DFT results

Calculations on C14H20N6O8S2Zn [No. 2] with r²SCAN+rVV10 yield a B/G ratio of 2.53, a P-wave velocity VP of 4.06 km/s, a transverse wave speed cT of 2.07 km/s, an average sound speed v_avg of 2.31 km/s, a Debye temperature of 323 K and a minimum lattice contribution to the thermal conductivity of 1.0 W/(m K).

With r2SCAN, we obtain for Au6Sn2Sb [C2/m] (remark: metallic, and in good metals electrons carry most of the heat) a B/G ratio of 7.28, a P-wave velocity VP of 2.77 km/s, a transverse wave speed cT of 0.94 km/s, an average sound speed v_avg of 1.07 km/s, a Debye temperature of 117 K and a minimum lattice contribution to the thermal conductivity of 0.35 W/(m K).

Calculations on Cs3TaS4 [No. 62] with r²SCAN+rVV10 yield a B/G ratio of 2.75, a P-wave velocity VP of 2.59 km/s, a transverse wave speed cT of 1.28 km/s, an average sound speed v_avg of 1.44 km/s, a Debye temperature of 131 K and a minimum lattice contribution to the thermal conductivity of 0.27 W/(m K).

With r²SCAN+rVV10, we obtain for AgGa2Se4 [No. 111] (remark: metallic, and in good metals electrons carry most of the heat) a B/G ratio of 3.13, a P-wave velocity VP of 3.38 km/s, a transverse wave speed cT of 1.60 km/s, an average sound speed v_avg of 1.80 km/s, a Debye temperature of 183 K and a minimum lattice contribution to the thermal conductivity of 0.43 W/(m K).

Calculations on ScNi5P2 [No. 71] with r2SCAN (remark: metallic, and in good metals electrons carry most of the heat) yield a B/G ratio of 2.28, a P-wave velocity VP of 6.57 km/s, a transverse wave speed cT of 3.46 km/s, an average sound speed v_avg of 3.87 km/s, a Debye temperature of 501 K and a minimum lattice contribution to the thermal conductivity of 1.4 W/(m K).

With r2SCAN, we obtain for Pd8InAl2 [No. 12] (remark: metallic, and in good metals electrons carry most of the heat) a B/G ratio of 3.47, a P-wave velocity VP of 4.70 km/s, a transverse wave speed cT of 2.15 km/s, an average sound speed v_avg of 2.42 km/s, a Debye temperature of 292 K and a minimum lattice contribution to the thermal conductivity of 0.82 W/(m K).

With r2SCAN, we obtain for Sc2PtGa [No. 123] (remark: metallic, and in good metals electrons carry most of the heat) a B/G ratio of 2.27, a P-wave velocity VP of 4.66 km/s, a transverse wave speed cT of 2.46 km/s, an average sound speed v_avg of 2.75 km/s, a Debye temperature of 311 K and a minimum lattice contribution to the thermal conductivity of 0.77 W/(m K).

With r2SCAN, we obtain for Mg4NbRh5 [No. 123] (remark: metallic, and in good metals electrons carry most of the heat) a B/G ratio of 2.09, a P-wave velocity VP of 5.30 km/s, a transverse wave speed cT of 2.87 km/s, an average sound speed v_avg of 3.20 km/s, a Debye temperature of 385 K and a minimum lattice contribution to the thermal conductivity of 1.0 W/(m K).

With r2SCAN, we obtain for Fe2GeP [P21/c] (remark: metallic, and in good metals electrons carry most of the heat) a B/G ratio of 1.47, a P-wave velocity VP of 6.21 km/s, a transverse wave speed cT of 3.71 km/s, an average sound speed v_avg of 4.10 km/s, a Debye temperature of 527 K and a minimum lattice contribution to the thermal conductivity of 1.4 W/(m K).

With r²SCAN+U, we obtain for GaCrGeO6 [No. 102] a B/G ratio of 1.92, a P-wave velocity VP of 8.42 km/s, a transverse wave speed cT of 4.67 km/s, an average sound speed v_avg of 5.20 km/s, a Debye temperature of 731 K and a minimum lattice contribution to the thermal conductivity of 2.2 W/(m K).

Calculations on SrCu3Ga2 [Cmcm] with r2SCAN (remark: metallic, and in good metals electrons carry most of the heat) yield a B/G ratio of 2.21, a P-wave velocity VP of 4.33 km/s, a transverse wave speed cT of 2.30 km/s, an average sound speed v_avg of 2.57 km/s, a Debye temperature of 294 K and a minimum lattice contribution to the thermal conductivity of 0.74 W/(m K).

With r2SCAN, we obtain for Nb3Be2 [No. 127] (remark: metallic, and in good metals electrons carry most of the heat) a B/G ratio of 2.18, a P-wave velocity VP of 6.29 km/s, a transverse wave speed cT of 3.36 km/s, an average sound speed v_avg of 3.75 km/s, a Debye temperature of 461 K and a minimum lattice contribution to the thermal conductivity of 1.2 W/(m K).

Calculations on Y2Sc2Sn2C [No. 139] with r2SCAN (remark: metallic, and in good metals electrons carry most of the heat) yield a B/G ratio of 1.44, a P-wave velocity VP of 5.40 km/s, a transverse wave speed cT of 3.25 km/s, an average sound speed v_avg of 3.59 km/s, a Debye temperature of 376 K and a minimum lattice contribution to the thermal conductivity of 0.82 W/(m K).

Calculations on MoNi9Zn2 [No. 123] with r2SCAN (remark: metallic, and in good metals electrons carry most of the heat) yield a B/G ratio of 2.13, a P-wave velocity VP of 6.06 km/s, a transverse wave speed cT of 3.26 km/s, an average sound speed v_avg of 3.64 km/s, a Debye temperature of 484 K and a minimum lattice contribution to the thermal conductivity of 1.4 W/(m K).

With r2SCAN, we obtain for La3MgC [No. 12] (remark: metallic, and in good metals electrons carry most of the heat) a B/G ratio of 1.91, a P-wave velocity VP of 3.40 km/s, a transverse wave speed cT of 1.89 km/s, an average sound speed v_avg of 2.10 km/s, a Debye temperature of 205 K and a minimum lattice contribution to the thermal conductivity of 0.43 W/(m K).

Calculations on Ag(C6H6N4)(PF6) [P-1] with r²SCAN+rVV10 yield a B/G ratio of 2.48, a P-wave velocity VP of 4.00 km/s, a transverse wave speed cT of 2.05 km/s, an average sound speed v_avg of 2.29 km/s, a Debye temperature of 311 K and a minimum lattice contribution to the thermal conductivity of 0.94 W/(m K).